Compound & Theory & Remark & Result \\
\hline
Cd/InGaP$_{2}$(001) Schottky contact & r²SCAN with HSE06 band edges & this method failed a lab check: a barrier's change between two contacts on one III–V crystal; this method failed a lab check: a barrier's change between two nitrides or other such compounds on Si or Ge & electron barrier height 1.27 eV; hole barrier height 0.46 eV \\
CoSi/Si(001) Schottky contact, with Ag segregated at the interface & r²SCAN with HSE06 band edges & this method failed its lab check & electron barrier height 0.57 eV; hole barrier height 0.55 eV \\
Cu(110)/1L-ZrSe$_{3}$ contact & r²SCAN+rVV10 with HSE06 band edges & the sheet didn't stay whole; this method failed a lab check: a barrier's change between two contacts, against spectra & electron barrier height 0.23 eV; hole barrier height 0.994 eV \\
TaAs$_{2}$(10$\bar{1}$) [C2/m]/Ag$_{2}$SiO$_{3}$(001) [P2$_{1}$2$_{1}$2$_{1}$] stack & r²SCAN+rVV10 with HSE06 band edges & this method failed a lab check: a barrier's change between two metals on one substrate & electron barrier height 0.32 eV; hole barrier height 1.70 eV \\
Ni$_{2}$Si/AlAs(110) Schottky contact & r²SCAN with HSE06 band edges & this method failed a lab check: a barrier's change between two contacts on one III–V crystal; this method failed a lab check: a barrier's change between two nitrides or other such compounds on Si or Ge & electron barrier height 0.81 eV; hole barrier height 1.18 eV \\
LaZn$_{5}$(0001) [P6/mmm]/RhF$_{3}$(01$\bar{1}$2) [R$\bar{3}$c] stack & r²SCAN+rVV10 with HSE06 band edges & this method failed a lab check: a barrier's change between two metals on one substrate & electron barrier height 1.32 eV; hole barrier height 1.88 eV \\
a-Zr$_{0.8}$Sc$_{0.2}$O$_{1.9}$/4H-SiC interface & r²SCAN with hybrid band edges & a learned potential made the glass; this method failed a lab check: barrier for electrons & conduction band discontinuity ΔE$_{c}$ (positive if higher in Zr$_{0.8}$Sc$_{0.2}$O$_{1.9}$) 0.455 eV \\
Sc$_{5}$Sn$_{3}$/AlN(000$\bar{1}$) Schottky contact & r²SCAN with HSE06 band edges & this method failed its lab check & electron barrier height 2.03 eV; hole barrier height 3.58 eV \\
NbN(100) [Fm$\bar{3}$m]/BaS(100) [Fm$\bar{3}$m] stack, fit 2 & r²SCAN+rVV10 with HSE06 band edges & this method failed a lab check: a barrier's change between two metals on one substrate & electron barrier height 0.454 eV; hole barrier height 2.61 eV \\
a-Ta$_{0.9}$Nb$_{0.1}$O$_{2.5}$/GaN interface & r²SCAN with hybrid band edges & a learned potential made the glass; this method failed a lab check: barrier for electrons & conduction band discontinuity ΔE$_{c}$ (positive if higher in Ta$_{0.9}$Nb$_{0.1}$O$_{2.5}$) 1.04 eV \\
polar orthorhombic hafnia-structured HfO$_{2}$(100) with a NiAl(110) overlayer & r²SCAN+rVV10 with HSE06 band edges & - & electron barrier height 1.81 eV \\
Ru(0001)/1L-PtTe$_{2}$ contact & r²SCAN+rVV10 with HSE06 band edges & this method failed a lab check: a barrier's change between two contacts, against spectra & electron barrier height 1.03 eV; hole barrier height -0.375 eV \\